r2SCAN+rVV10, for the best-conducting or the mean polarisation run on Si2Ta3 (#127) (remark: above a zero of ε1 at 1.38 eV that is too damped to count) finished: first plasmon energy E_p (best-conducting or mean polarisation) = 21.16 eV
r2SCAN, for the best-conducting or the mean polarisation run on MoZr4 (#2) finished: first plasmon energy E_p (best-conducting or mean polarisation) = 9.56 eV
r2SCAN, for the best-conducting or the mean polarisation run on BaCd4Na2 (#139) finished: first plasmon energy E_p (best-conducting or mean polarisation) = 6.93 eV
r2SCAN+rVV10, for the best-conducting or the mean polarisation run on Bi3Ni2 (#167) finished: first plasmon energy E_p (best-conducting or mean polarisation) = 15.85 eV